Calculations on SrTiGe2O7 (C2, #5) with DFT-r2SCAN yield a bulk-to-shear modulus ratio of 2.01, a longitudinal acoustic velocity of 6.59 km/s, a transverse wave speed cT of 3.60 km/s, a mean sound velocity vm of 4.02 km/s, a Debye characteristic temperature of 511 K and a minimum lattice thermal conductivity of 1.4 W/m·K.
Calculations on In2S2Te (R3m) with DFT (LDA) yield an E_form of -0.46 eV/atom.
With DFT-HSE06, we obtain for Cu(C3H4O3N)2·2H2O (P-1, #2) a calculated smallest valence-to-conduction band separation at the same k-point of 4.30 eV.
With DFT-r2SCAN, we obtain for the Mössbauer hyperfine parameters of 193Ir in Eu2IrGa3 (P63/mmc, #194) a δIS (Ir, rel. to Ir metal) of 0.09 mm/s.
Calculations on Rh2Ir3 (I4/mmm) with DFT-r2SCAN yield a compression modulus of 340 GPa.
With r2SCAN+rVV10, we obtain for HgBi2 (P-3m1) a magnetic moment per atom of 0.00 Bohr magnetons per atom.
With r2SCAN+rVV10, we obtain for Cs3Ge2I4Cl3 (Imm2, #44) an average net Bader charge per Cs atom of 0.84 e, an average net Bader charge per Ge atom of 0.96 e, an average net Bader charge per I atom of -0.59 e and an average net Bader charge per Cl atom of -0.69 e.
Calculations on monoclinic AlGa3N4(010) [wurtzite (11-20)] grown on monoclinic ScAl3N4(010) [wurtzite (11-20)] with r2SCAN+rVV10 with HSE06 band edges yield a VBO (AlGa3N4 relative to ScAl3N4) of 0.52 eV and a CBO (AlGa3N4 relative to ScAl3N4) of -0.79 eV.
With DFT-r2SCAN, we obtain for Sc3SnB (Pm-3m, #221) a Tc (μ* = 0.10) of 0.00 K and a Tc (μ* = 0.16) of 0.00 K.
Calculations on Ti3NbC4 (Cmmm, #65) with DFT-r2SCAN yield a Δa/a (%) per 1% ΔV/V of 0.33, an axial strain εb (%) at a volume strain of 1% of 0.34 and a percent change in lattice parameter c per 1% change in volume of 0.33.
With GFN1-xTB (tight binding), we obtain for Pb3SnSe3Te (R3m, #160) (-1% biaxial strain in the (0001) plane) (remark: without LO-TO splitting) a highest-frequency Γ mode without LO–TO splitting of 201 1/cm.
With r2SCAN+rVV10, we obtain for Sr3Mg2Cu2Sb4 (P-3m1, #164) (remark: without LO-TO splitting) a highest-frequency Γ mode without LO–TO splitting of 260 1/cm.
Calculations on SnMo(PO4)2 (C2/m) with r2SCAN+U yield an electric field gradient Vzz at P of -3.02 ×10²¹ V/m² and a η of the EFG at P of 0.32.
With r2SCAN+rVV10, we obtain for AgScSnSe3 (Pnma, #62) a hole mass parallel to the c-axis of 0.85 m0, a hole mass along the a-axis of 0.86 m0 and a mh* along b of 2.1 m0.
With r2SCAN+rVV10, we obtain for amorphous Sb16Te57S27 (at.%) (remark: a learned potential made the glass) a harmonic cV at 100 K of 0.187 J/(g K), a harmonic cV at 150 K of 0.214 J/(g K), a harmonic cV at 200 K of 0.226 J/(g K), a harmonic cV at 250 K of 0.233 J/(g K), a harmonic cV at 300 K of 0.237 J/(g K) and a harmonic cV at 400 K of 0.241 J/(g K).
With r2SCAN+rVV10, we obtain for Rb2CeCl6 (P-3m1, #164) a hull distance of 0.0 meV atom⁻¹, an energy of cohesion of 3.91 eV/atom and a ρ of 3.26 g/cm3.